Simulation summary

We ran r²SCAN+SOC on electrons in K2CN2 (space group C2/m) and found that its thermopower at 900 K for a doping level of 1e+18 cm⁻³ is -592 μV/K, its thermopower at 900 K for a doping level of 1e+19 cm⁻³ is -394 μV/K, its thermopower at 900 K for a doping level of 1e+20 cm⁻³ is -204 μV/K and its thermopower at 900 K for a doping level of 1e+21 cm⁻³ is -65 μV/K.
When free carriers (electrons) in Ca₂PtO₄ (space group Cmmm) is calculated with HSE06+SOC, the thermopower at 900 K for a doping level of 1e+18 cm⁻³ is -796 μV/K, the thermopower at 900 K for a doping level of 1e+19 cm⁻³ is -598 μV/K, the thermopower at 900 K for a doping level of 1e+20 cm⁻³ is -400 μV/K and the thermopower at 900 K for a doping level of 1e+21 cm⁻³ is -206 μV/K.
We ran r²SCAN+SOC on electrons in MgAl2O4 spinel (space group Fd-3m) and found that its thermopower at 900 K for a doping level of 1e+18 cm⁻³ is -517 μV/K, its thermopower at 900 K for a doping level of 1e+19 cm⁻³ is -321 μV/K and its thermopower at 900 K for a doping level of 1e+20 cm⁻³ is -142 μV/K.
When free carriers (electrons) in TaCoGe (space group Pnma) is calculated with HSE06+SOC, the thermopower at 900 K for a doping level of 1e+18 cm⁻³ is 5 μV/K, the thermopower at 900 K for a doping level of 1e+19 cm⁻³ is 4 μV/K, the thermopower at 900 K for a doping level of 1e+20 cm⁻³ is 3 μV/K and the thermopower at 900 K for a doping level of 1e+21 cm⁻³ is -16 μV/K.
When free carriers (electrons) in orthorhombic Bi₂Se₃ (space group Pnma) is calculated with r²SCAN+SOC (remark: The undoped crystal's own electrons and holes change the coefficient by 10 μV/K or more up to 10¹⁹ per cm³ at 900 K, and the second set's often at heavier doping and lower temperature too. Those values hang on the gap, and on giving electrons and holes the same relaxation time. r2SCAN usually makes a gap too narrow. HSE06 gives these bands a gap of 0.99 eV), the thermopower at 900 K for a doping level of 1e+18 cm⁻³ is -272 μV/K, the thermopower at 900 K for a doping level of 1e+19 cm⁻³ is -404 μV/K, the thermopower at 900 K for a doping level of 1e+20 cm⁻³ is -237 μV/K and the thermopower at 900 K for a doping level of 1e+21 cm⁻³ is -84 μV/K.
We ran HSE06+SOC on free carriers (electrons) in m-MgB₁₂C₂ and found that its thermopower at 900 K for a doping level of 1e+18 cm⁻³ is -630 μV/K, its thermopower at 900 K for a doping level of 1e+19 cm⁻³ is -435 μV/K, its thermopower at 900 K for a doping level of 1e+20 cm⁻³ is -259 μV/K and its thermopower at 900 K for a doping level of 1e+21 cm⁻³ is -121 μV/K.
When free carriers (electrons) in SrMg₃Si₂ (space group C2/m) is calculated with HSE06+SOC, the thermopower at 900 K for a doping level of 1e+18 cm⁻³ is 39 μV/K, the thermopower at 900 K for a doping level of 1e+19 cm⁻³ is 39 μV/K, the thermopower at 900 K for a doping level of 1e+20 cm⁻³ is 40 μV/K and the thermopower at 900 K for a doping level of 1e+21 cm⁻³ is 60 μV/K.
When electrons in TlHgAsS3 (space group Cmce) is calculated with r²SCAN+SOC, the thermopower at 900 K for a doping level of 1e+18 cm⁻³ is -604 μV/K, the thermopower at 900 K for a doping level of 1e+19 cm⁻³ is -408 μV/K and the thermopower at 900 K for a doping level of 1e+20 cm⁻³ is -226 μV/K.
We ran HSE06+SOC on holes in half-Heusler TiPdSn (space group F-43m) and found that its thermopower at 900 K for a doping level of 1e+18 cm⁻³ is -29 μV/K, its thermopower at 900 K for a doping level of 1e+19 cm⁻³ is 323 μV/K, its thermopower at 900 K for a doping level of 1e+20 cm⁻³ is 382 μV/K and its thermopower at 900 K for a doping level of 1e+21 cm⁻³ is 197 μV/K.
We ran r²SCAN+SOC on free carriers (electrons) in K₂Cu₂GeS₄ (space group P2/c) and found that its thermopower at 900 K for a doping level of 1e+18 cm⁻³ is -632 μV/K, its thermopower at 900 K for a doping level of 1e+19 cm⁻³ is -435 μV/K, its thermopower at 900 K for a doping level of 1e+20 cm⁻³ is -251 μV/K and its thermopower at 900 K for a doping level of 1e+21 cm⁻³ is -112 μV/K.
When electrons in K2GeF6 (space group P-3m1) is calculated with HSE06+SOC, the thermopower at 900 K for a doping level of 1e+18 cm⁻³ is -576 μV/K, the thermopower at 900 K for a doping level of 1e+19 cm⁻³ is -378 μV/K and the thermopower at 900 K for a doping level of 1e+20 cm⁻³ is -190 μV/K.
When electrons in Pb(OH)Cl (space group C2/m) is calculated with r²SCAN+SOC, the thermopower at 900 K for a doping level of 1e+18 cm⁻³ is -612 μV/K, the thermopower at 900 K for a doping level of 1e+19 cm⁻³ is -414 μV/K, the thermopower at 900 K for a doping level of 1e+20 cm⁻³ is -220 μV/K and the thermopower at 900 K for a doping level of 1e+21 cm⁻³ is -67 μV/K.
We ran HSE06+SOC on free carriers (electrons) in Ba₂LaTaO₆ (space group P2₁/c) and found that its thermopower at 900 K for a doping level of 1e+18 cm⁻³ is -731 μV/K, its thermopower at 900 K for a doping level of 1e+19 cm⁻³ is -533 μV/K, its thermopower at 900 K for a doping level of 1e+20 cm⁻³ is -337 μV/K and its thermopower at 900 K for a doping level of 1e+21 cm⁻³ is -160 μV/K.
We ran r²SCAN+SOC on hole-type charge carriers in HoAuGe (space group P6₃mc) (remark: The undoped crystal's own electrons and holes change the coefficient by 10 μV/K or more up to 10²⁰ per cm³ at 300 K, up to 10²⁰ at 600 K and up to 10²⁰ at 900 K, and the second set's often at heavier doping and lower temperature too. Those values, of which some even have their sign reversed, hang on the overlap, and on giving electrons and holes the same relaxation time. r2SCAN can close a real gap. In the DFT code and without spin-orbit coupling, HSE06 gives these bands no gap) and found that its thermopower at 900 K for a doping level of 1e+18 cm⁻³ is -20 μV/K, its thermopower at 900 K for a doping level of 1e+19 cm⁻³ is -19 μV/K, its thermopower at 900 K for a doping level of 1e+20 cm⁻³ is -7 μV/K and its thermopower at 900 K for a doping level of 1e+21 cm⁻³ is 49 μV/K.
When free carriers (electrons) in MgZn₂O₃ (space group Immm) is calculated with r²SCAN+SOC, the thermopower at 900 K for a doping level of 1e+18 cm⁻³ is -468 μV/K, the thermopower at 900 K for a doping level of 1e+19 cm⁻³ is -273 μV/K and the thermopower at 900 K for a doping level of 1e+20 cm⁻³ is -108 μV/K.
We ran r²SCAN+SOC on holes in Ba2Sr2Bi2S (space group I4/mmm) (remark: The undoped crystal's own electrons and holes change the coefficient by 10 μV/K or more up to 10¹⁸ per cm³ at 600 K and up to 10¹⁹ at 900 K, and the second set's often at heavier doping and lower temperature too. Those values hang on the gap, and on giving electrons and holes the same relaxation time. r2SCAN usually makes a gap too narrow) and found that its thermopower at 900 K for a doping level of 1e+18 cm⁻³ is 23 μV/K, its thermopower at 900 K for a doping level of 1e+19 cm⁻³ is 314 μV/K, its thermopower at 900 K for a doping level of 1e+20 cm⁻³ is 202 μV/K and its thermopower at 900 K for a doping level of 1e+21 cm⁻³ is 61 μV/K.